Simulation summary

Compound, Symmetry, Method, Computed E_g [eV]
VNiB2, Pnma, r²SCAN, 0.00
Ga3Al2PSb4, R3m, revTPSS, 0.00